DFT results

DFT-HSE06 gives a complex of a chlorine dopant on an oxygen site and a lanthanum dopant on a zirconium site in baddeleyite (ZrO2) (remark: shallow levels aren't counted) a maximum stable defect charge q of 4 e and a most negative stable charge state of -1 e.

DFT-r2SCAN gives Gd4Al4O11 (Pm) a volumetric mass density of 7.36 g/cc, an energy relative to competing phases of 75 meV/atom and a cohesive energy of 6.65 eV per atom.

r2SCAN+U shifted to the HSE06 gap predicts that Li4CoPoO6 (C2) has a computed onset–gap separation (E_onset − E_gap) of 0.50 eV, a photon energy at which the direct absorption coefficient reaches 10 μm⁻¹ of 2.68 eV, a 589 nm absorption coefficient due to k-conserving transitions of 0.070 per μm and an ideal solar cell efficiency η (thickness L = 0.5 μm, direct absorption) of 12.1 %.

r2SCAN+rVV10 gives K3Rh9In3Sn8 (R-3m) (remark: the magnetic order is undecided) a magnetization M of 0.03 μ_B/atom.

DFT-HSE06 predicts that BaAlSb2O8 (P-3m1) has a lowest optical phonon frequency at Γ (imaginary shown as negative) of -234.8 cm^-1.

r2SCAN with HSE06 band edges predicts that an iron dopant on a zinc site in Zn3P2S8 (P-4n2) (lattice site 4h, frac. coords 0 0.5 0.02, in the growth limit where the defect forms most readily) (remark: further charges may be stable) has a formation energy in the +1 charge state with the Fermi level at the valence band maximum of -0.36 eV, a formation energy in the 0 charge state with the Fermi level at the valence band maximum of 0.34 eV, a formation energy in the -1 charge state with the Fermi level at the valence band maximum of 2.80 eV, a formation energy in the -2 charge state with the Fermi level at the valence band maximum of 6.20 eV, a formation energy in the -3 charge state with the Fermi level at the valence band maximum of 9.56 eV and a formation energy in the -4 charge state with the Fermi level at the valence band maximum of 13.38 eV.

r2SCAN+rVV10 predicts that Ge2Se3 (R-3m) has a phonon cutoff frequency of 263 cm^-1, a phonon band center of 133 cm^-1, a Debye temp. (from avg. phonon frequency) of 255 K, a maximum phonon gap width Δω_max of 11 cm^-1, an E_ZPE of 24.7 meV/atom and a specific heat cv at 298 K of 0.314 J g⁻¹ K⁻¹.

DFT-r2SCAN gives Zn2Ta2O7 (C2/c) a ∂Eg/∂p of -33.2 meV/GPa, a computed band-gap deformation potential dE_g/d ln V of 2.42 eV and a K of 72.7 GPa.

DFT-r2SCAN predicts that P as a dilute alloying solute in Co11Ga24P (I4/mmm) (remark: with the P on Ga) has an impurity solution enthalpy of 0.24 eV, a dopant solution energy at the solubility limit of 1.16 eV and a ΔV per solute atom of -3.1 Å³.

DFT-r2SCAN gives CrCoIr2 (Cmcm) a μ_Cr of -2.53 μ_B, a μ_Co of 2.01 μ_B and a μ_Ir of 0.55 μ_B.

DFT-r2SCAN predicts that Nb3WMo2 (Imma) has an average QTAIM charge of Nb of 0.61 e, an average QTAIM charge of W of -0.78 e and an average QTAIM charge of Mo of -0.53 e.

r2SCAN + SOC predicts that hexagonal BaVSe3 (P6_3/mmc) has a m_orb(V) for M ∥ c of -0.040 μ_B and a m_orb(V) for M ∥ a of -0.019 μ_B.